Simulation summary

Calculations on Sr2CuSe2O6Cl2 (space group P21/c, #14) with r²SCAN+U yield an energy above hull of 2 meV/atom and a density of 4.42 g/cm³.
With BLYP, we obtain for a neutral Y-on-Ag antisite defect (Y_Ag) in SnAgYTe3 (space group P21/m, #11) (supercell size: 24 atoms, reference: pure elements) (remark: doubtful: it includes the strain energy of another functional's geometry) a defect formation energy of -0.73 eV.